DFT results

Q: What does r2SCAN+rVV10 give for Ba3Se2S [No. 164] (temp. 300 K)?
A: The cubic forces at classical thermal displacements percent of harmonic is 20, the four phonon percent of heat carrying phonons scattering is 10 and the tunnelling percent of conductivity is 2.

Q: What does r2SCAN+rVV10 give for Mg2P2Se6 [No. 12] (temp. 600 K)?
A: The cubic forces at classical thermal displacements percent of harmonic is 23, the four phonon percent of heat carrying phonons scattering is 15 and the tunnelling percent of conductivity is 6.

Task: estimate the r2SCAN+rVV10 result for Ca2Al2Se5 [No. 164] (temp. 600 K).
Answer: cubic forces at classical thermal displacements percent of harmonic 27, four phonon percent of heat carrying phonons scattering 15 and tunnelling percent of conductivity 4

Q: What does DFT (r2SCAN) give for CuZnGaSe3 [No. 8] (temp. 600 K)?
A: The cubic forces at classical thermal displacements percent of harmonic is 29, the four phonon percent of heat carrying phonons scattering is 24 and the tunnelling percent of conductivity is 4.

Q: What does DFT (r2SCAN) give for BaBi2Al4O12 [No. 87] (temp. 600 K)?
A: The cubic forces at classical thermal displacements percent of harmonic is 19, the four phonon percent of heat carrying phonons scattering is 11 and the tunnelling percent of conductivity is 24.

Task: estimate the r2SCAN+U result for monoclinic bismuth chromite (temp. 300 K).
Answer: cubic forces at classical thermal displacements percent of harmonic 14, four phonon percent of heat carrying phonons scattering 11 and tunnelling percent of conductivity 13

Q: What does r2SCAN+U give for MgNiP2O7 [No. 2] (temp. 600 K)?
A: The cubic forces at classical thermal displacements percent of harmonic is 19, the four phonon percent of heat carrying phonons scattering is 17 and the tunnelling percent of conductivity is 24.

Task: estimate the DFT (r2SCAN) result for CdGe2O5 [No. 2] (temp. 600 K).
Answer: cubic forces at classical thermal displacements percent of harmonic 19, four phonon percent of heat carrying phonons scattering 21 and tunnelling percent of conductivity 32